- HgZn3Se2Te2 in No. 8: Stillinger-Weber (force field) unit-cell volume 857.4 Å³, number of formula units Z 4